Calculated properties

- Li2GeO3 (Cmc21), C on O's site, site 4a at 0 0.37 0.86: r2SCAN with HSE06 band edges (remark: further charges may be stable) zero-phonon line energy E_ZPL for capture of a hole by the defect with charge -1 3.02 eV, relaxation energy E_rel (hole capture, initial charge -1) 1.05 eV, average phonon energy for hole capture in charge state -1 57 meV, lower-bound estimate of the Huang–Rhys parameter S for hole trapping in charge state -1 18.5, classical NMP hole-capture barrier (initial charge state -1) 0.92 eV, luminescence band maximum for radiative capture of a hole by the defect with charge -1 1.97 eV
- In2 O7 Ti2 (C2/m), substitutional aluminum on the titanium site (Al_Ti): r2SCAN with HSE06 band edges E_ZPL (electron capture, initial charge 0) 3.64 eV, lattice relaxation energy for electron capture by the 0 charge state 1.10 eV, average vibrational quantum for electron capture by a centre of charge 0 54 meV, Huang–Rhys factor (lower bound) for electron capture in the 0 charge state 20.2, classical NMP barrier (e⁻ capture, initial charge state 0) 1.48 eV, PL peak position for radiative electron capture by the 0 charge state 2.54 eV
- As4 Fe1 Si4 (P1), substitutional oxygen on the arsenic site (O_As), 1a site at (0.76, 0.66, 0.57): r2SCAN with HSE06 band edges zero-phonon line energy E_ZPL for capture of a hole by the defect with charge 0 1.30 eV, relaxation energy E_rel (hole capture, initial charge 0) 0.16 eV, average phonon energy for hole capture in charge state 0 37 meV, lower-bound estimate of the Huang–Rhys parameter S for hole trapping in charge state 0 4.3, classical NMP hole-capture barrier (initial charge state 0) 2.03 eV, luminescence band maximum for radiative capture of a hole by the defect with charge 0 1.14 eV
- Rb1 S2 Y1 (R-3m), yttrium vacancy (V_Y): r2SCAN+rVV10 with HSE06 band edges (remark: further charges may be stable) E_ZPL (electron capture, initial charge -2) 1.58 eV, lattice relaxation energy for electron capture by the -2 charge state 0.52 eV, average vibrational quantum for electron capture by a centre of charge -2 25 meV, Huang–Rhys factor (lower bound) for electron capture in the -2 charge state 21.1, classical NMP barrier (e⁻ capture, initial charge state -2) 0.53 eV, PL peak position for radiative electron capture by the -2 charge state 1.06 eV
- C2 N2 S2 Sr1 (C2/c), strontium vacancy (V_Sr): r2SCAN with HSE06 band edges (remark: further charges may be stable) E_ZPL (electron capture, initial charge -1) 3.03 eV, lattice relaxation energy for electron capture by the -1 charge state 0.97 eV, average vibrational quantum for electron capture by a centre of charge -1 53 meV, classical NMP barrier (e⁻ capture, initial charge state -1) 1.09 eV, PL peak position for radiative electron capture by the -1 charge state 2.05 eV, free-to-bound emission linewidth at 300 K (electron capture in charge state -1) 0.61 eV
- α-Ge3N4, interstitial germanium (Ge_i): r2SCAN with HSE06 band edges zero-phonon line energy E_ZPL for capture of a hole by the defect with charge +1 2.76 eV, relaxation energy E_rel (hole capture, initial charge +1) 0.89 eV, average phonon energy for hole capture in charge state +1 52 meV, lower-bound estimate of the Huang–Rhys parameter S for hole trapping in charge state +1 17.3, classical NMP hole-capture barrier (initial charge state +1) 0.98 eV, luminescence band maximum for radiative capture of a hole by the defect with charge +1 1.87 eV
- chalcopyrite ZnSnSb2, antimony antisite on the tin site (Sb_Sn): r2SCAN+rVV10 with HSE06 band edges zero-phonon line energy E_ZPL for capture of a hole by the defect with charge 0 0.38 eV, relaxation energy E_rel (hole capture, initial charge 0) 0.06 eV, luminescence band maximum for radiative capture of a hole by the defect with charge 0 0.33 eV, luminescence band width at 300 K for capture of a hole by the defect with charge 0 0.13 eV
- Al1 Ge1 P1 (P3m1), phosphorus vacancy (V_P), Wyckoff 1c, x = 2/3, y = 1/3, z = 0.41: r2SCAN with HSE06 band edges zero-phonon line energy E_ZPL for capture of a hole by the defect with charge -1 0.70 eV, relaxation energy E_rel (hole capture, initial charge -1) 0.39 eV, average phonon energy for hole capture in charge state -1 22 meV, lower-bound estimate of the Huang–Rhys parameter S for hole trapping in charge state -1 18.1, classical NMP hole-capture barrier (initial charge state -1) 0.06 eV
- AgCu₂TaSe₄ (#111), Sm-for-Ag substitution: r2SCAN+rVV10 with HSE06 band edges zero-phonon line energy E_ZPL for capture of a hole by the defect with charge 0 1.54 eV, relaxation energy E_rel (hole capture, initial charge 0) 0.60 eV, luminescence band maximum for radiative capture of a hole by the defect with charge 0 0.94 eV, luminescence band width at 300 K for capture of a hole by the defect with charge 0 0.42 eV
- Ca1 F2 Na2 O7 Si2 Zr1 (P21/c), substitutional aluminum on the zirconium site (Al_Zr): r2SCAN with HSE06 band edges (remark: further charges may be stable) E_ZPL (electron capture, initial charge 0) 4.81 eV, lattice relaxation energy for electron capture by the 0 charge state 1.55 eV, average vibrational quantum for electron capture by a centre of charge 0 74 meV, Huang–Rhys factor (lower bound) for electron capture in the 0 charge state 20.9, classical NMP barrier (e⁻ capture, initial charge state 0) 1.71 eV, PL peak position for radiative electron capture by the 0 charge state 3.26 eV
- SrCa(CO3)2 (Pmc21), Li on Sr's site: r2SCAN with HSE06 band edges (remark: further charges may be stable) E_ZPL (electron capture, initial charge 0) 4.89 eV, lattice relaxation energy for electron capture by the 0 charge state 1.45 eV, average vibrational quantum for electron capture by a centre of charge 0 78 meV, classical NMP barrier (e⁻ capture, initial charge state 0) 2.04 eV, PL peak position for radiative electron capture by the 0 charge state 3.44 eV, free-to-bound emission linewidth at 300 K (electron capture in charge state 0) 0.83 eV
- Ba1 N10 Si7 (Pc), interstitial silicon (Si_i): r2SCAN with HSE06 band edges (remark: further charges may be stable) zero-phonon line energy E_ZPL for capture of a hole by the defect with charge +1 2.67 eV, relaxation energy E_rel (hole capture, initial charge +1) 1.05 eV, luminescence band maximum for radiative capture of a hole by the defect with charge +1 1.62 eV, luminescence band width at 300 K for capture of a hole by the defect with charge +1 0.65 eV
- NaVO2F2 (P21), O on F's site, site 2a at 0.12 1.0 0.89: r2SCAN with HSE06 band edges E_ZPL (electron capture, initial charge 0) 2.28 eV, lattice relaxation energy for electron capture by the 0 charge state 1.50 eV, average vibrational quantum for electron capture by a centre of charge 0 60 meV, Huang–Rhys factor (lower bound) for electron capture in the 0 charge state 24.8, classical NMP barrier (e⁻ capture, initial charge state 0) 0.10 eV, PL peak position for radiative electron capture by the 0 charge state 0.79 eV
- gahnite (ZnAl2O4), interstitial oxygen (O_i): r2SCAN with HSE06 band edges E_ZPL (electron capture, initial charge -1) 1.47 eV, average vibrational quantum for electron capture by a centre of charge -1 78 meV, classical NMP barrier (e⁻ capture, initial charge state -1) 0.00 eV
- Cd1 Mg1 Se2 (R3m), magnesium vacancy (V_Mg): r2SCAN+rVV10 with HSE06 band edges E_ZPL (electron capture, initial charge -1) 0.97 eV, lattice relaxation energy for electron capture by the -1 charge state 0.53 eV, average vibrational quantum for electron capture by a centre of charge -1 24 meV, Huang–Rhys factor (lower bound) for electron capture in the -1 charge state 22.6, classical NMP barrier (e⁻ capture, initial charge state -1) 0.09 eV, PL peak position for radiative electron capture by the -1 charge state 0.44 eV
- K5 Mo4 Na3 O16 (P1), substitutional niobium on the molybdenum site (Nb_Mo), 1a site at (0.01, 1.01, 0.72): r2SCAN with HSE06 band edges (remark: further charges may be stable) E_ZPL (electron capture, initial charge 0) 4.03 eV, lattice relaxation energy for electron capture by the 0 charge state 1.62 eV, average vibrational quantum for electron capture by a centre of charge 0 61 meV, classical NMP barrier (e⁻ capture, initial charge state 0) 0.90 eV, PL peak position for radiative electron capture by the 0 charge state 2.42 eV, free-to-bound emission linewidth at 300 K (electron capture in charge state 0) 0.81 eV
- baddeleyite-type TiO2, interstitial oxygen (O_i): r2SCAN with HSE06 band edges E_ZPL (electron capture, initial charge -1) 2.11 eV, lattice relaxation energy for electron capture by the -1 charge state 1.35 eV, average vibrational quantum for electron capture by a centre of charge -1 58 meV, Huang–Rhys factor (lower bound) for electron capture in the -1 charge state 23.4, classical NMP barrier (e⁻ capture, initial charge state -1) 0.11 eV, PL peak position for radiative electron capture by the -1 charge state 0.76 eV
- Mg1 O1 (Fm-3m), substitutional sodium on the magnesium site (Na_Mg): r2SCAN with HSE06 band edges (remark: further charges may be stable) E_ZPL (electron capture, initial charge 0) 5.37 eV, lattice relaxation energy for electron capture by the 0 charge state 1.11 eV, average vibrational quantum for electron capture by a centre of charge 0 68 meV, Huang–Rhys factor (lower bound) for electron capture in the 0 charge state 16.3, classical NMP barrier (e⁻ capture, initial charge state 0) 4.10 eV, PL peak position for radiative electron capture by the 0 charge state 4.26 eV
- dolomite-type CaSn(BO3)2, oxygen vacancy (V_O): r2SCAN with HSE06 band edges (remark: further charges may be stable) zero-phonon line energy E_ZPL for capture of a hole by the defect with charge 0 2.97 eV, relaxation energy E_rel (hole capture, initial charge 0) 2.01 eV, average phonon energy for hole capture in charge state 0 58 meV, lower-bound estimate of the Huang–Rhys parameter S for hole trapping in charge state 0 34.5, classical NMP hole-capture barrier (initial charge state 0) 0.12 eV, luminescence band maximum for radiative capture of a hole by the defect with charge 0 0.97 eV
- In1 S3 Sc1 (Cmc21), substitutional tin on the indium site (Sn_In): r2SCAN+rVV10 with HSE06 band edges zero-phonon line energy E_ZPL for capture of a hole by the defect with charge -1 1.51 eV, relaxation energy E_rel (hole capture, initial charge -1) 0.72 eV, average phonon energy for hole capture in charge state -1 24 meV, lower-bound estimate of the Huang–Rhys parameter S for hole trapping in charge state -1 29.8, classical NMP hole-capture barrier (initial charge state -1) 0.22 eV, luminescence band maximum for radiative capture of a hole by the defect with charge -1 0.80 eV
- Al1 B3 Ba3 O9 (R-3), substitutional neodymium on the barium site (Nd_Ba): r2SCAN with HSE06 band edges zero-phonon line energy E_ZPL for capture of a hole by the defect with charge 0 5.12 eV, relaxation energy E_rel (hole capture, initial charge 0) 1.41 eV, average phonon energy for hole capture in charge state 0 77 meV, lower-bound estimate of the Huang–Rhys parameter S for hole trapping in charge state 0 18.2, classical NMP hole-capture barrier (initial charge state 0) 2.45 eV, luminescence band maximum for radiative capture of a hole by the defect with charge 0 3.71 eV
- Cu2MgSiSe4 (Pmn21), Se vacancy, site 2a at 0 0.35 0.89: HSE06 (remark: further charges may be stable) E_ZPL (electron capture, initial charge +1) 1.90 eV, lattice relaxation energy for electron capture by the +1 charge state 1.03 eV, PL peak position for radiative electron capture by the +1 charge state 0.87 eV, free-to-bound emission linewidth at 300 K (electron capture in charge state +1) 0.57 eV
- Al2SbAs (I-42d), As on Al's site: r2SCAN+rVV10 with HSE06 band edges E_ZPL (electron capture, initial charge +1) 1.09 eV, lattice relaxation energy for electron capture by the +1 charge state 0.15 eV, average vibrational quantum for electron capture by a centre of charge +1 29 meV, Huang–Rhys factor (lower bound) for electron capture in the +1 charge state 5.2, classical NMP barrier (e⁻ capture, initial charge state +1) 1.46 eV, PL peak position for radiative electron capture by the +1 charge state 0.94 eV
- SrCuSF (P4/nmm), S on F's site: r2SCAN with HSE06 band edges (remark: further charges may be stable) E_ZPL (electron capture, initial charge 0) 2.56 eV
- KTP-type RbTiO(PO4), oxygen vacancy (V_O), 4a site at (0.22, 0.55, 0.68): r2SCAN with HSE06 band edges (remark: further charges may be stable) zero-phonon line energy E_ZPL for capture of a hole by the defect with charge +1 3.61 eV, relaxation energy E_rel (hole capture, initial charge +1) 0.62 eV, average phonon energy for hole capture in charge state +1 91 meV, lower-bound estimate of the Huang–Rhys parameter S for hole trapping in charge state +1 6.8, classical NMP hole-capture barrier (initial charge state +1) 3.58 eV, luminescence band maximum for radiative capture of a hole by the defect with charge +1 2.99 eV
- Cs1 Ga1 Se3 (P21/c), hydrogen in an interstitial position (H_i): r2SCAN+rVV10 with HSE06 band edges E_ZPL (electron capture, initial charge 0) 1.62 eV, lattice relaxation energy for electron capture by the 0 charge state 0.93 eV, average vibrational quantum for electron capture by a centre of charge 0 46 meV, classical NMP barrier (e⁻ capture, initial charge state 0) 0.13 eV, PL peak position for radiative electron capture by the 0 charge state 0.69 eV, free-to-bound emission linewidth at 300 K (electron capture in charge state 0) 0.58 eV
- hexagonal BN, substitutional barium on the boron site (Ba_B): DD-RSH-CAM (remark: further charges may be stable) E_ZPL (electron capture, initial charge 0) 3.75 eV, average vibrational quantum for electron capture by a centre of charge 0 120 meV, PL peak position for radiative electron capture by the 0 charge state 2.81 eV, free-to-bound emission linewidth at 300 K (electron capture in charge state 0) 0.80 eV
- Ca3 P14 Si8 (P21/c), phosphorus vacancy (V_P), site multiplicity 4, Wyckoff letter e, coordinates 0.16 0.55 0.87: r2SCAN with HSE06 band edges (remark: further charges may be stable) E_ZPL (electron capture, initial charge +1) 0.81 eV, classical NMP barrier (e⁻ capture, initial charge state +1) 0.03 eV
- N3 Sc1 W1 (R3c), scandium vacancy (V_Sc): r2SCAN with HSE06 band edges (remark: further charges may be stable) zero-phonon line energy E_ZPL for capture of a hole by the defect with charge +2 1.57 eV, relaxation energy E_rel (hole capture, initial charge +2) 0.72 eV, luminescence band maximum for radiative capture of a hole by the defect with charge +2 0.85 eV, luminescence band width at 300 K for capture of a hole by the defect with charge +2 0.64 eV
- Mo3 O12 Sc2 (Pbcn), substitutional magnesium on the scandium site (Mg_Sc): r2SCAN with HSE06 band edges E_ZPL (electron capture, initial charge 0) 3.91 eV, lattice relaxation energy for electron capture by the 0 charge state 1.00 eV, average vibrational quantum for electron capture by a centre of charge 0 75 meV, Huang–Rhys factor (lower bound) for electron capture in the 0 charge state 13.3, classical NMP barrier (e⁻ capture, initial charge state 0) 2.12 eV, PL peak position for radiative electron capture by the 0 charge state 2.91 eV
- Bi6WO12 (R-3), C on O's site, site 18f at 0.04 0.17 0.88: r2SCAN+rVV10 with HSE06 band edges (remark: further charges may be stable) E_ZPL (electron capture, initial charge -1) 1.97 eV, lattice relaxation energy for electron capture by the -1 charge state 0.80 eV, average vibrational quantum for electron capture by a centre of charge -1 53 meV, Huang–Rhys factor (lower bound) for electron capture in the -1 charge state 15.2, classical NMP barrier (e⁻ capture, initial charge state -1) 0.43 eV, PL peak position for radiative electron capture by the -1 charge state 1.18 eV
- diamond-cubic Ge (Fd-3m), interstitial Ta: r2SCAN with HSE06 band edges zero-phonon line energy E_ZPL for capture of a hole by the defect with charge 0 0.55 eV, relaxation energy E_rel (hole capture, initial charge 0) 0.21 eV, average phonon energy for hole capture in charge state 0 20 meV, lower-bound estimate of the Huang–Rhys parameter S for hole trapping in charge state 0 10.6, classical NMP hole-capture barrier (initial charge state 0) 0.14 eV, luminescence band maximum for radiative capture of a hole by the defect with charge 0 0.35 eV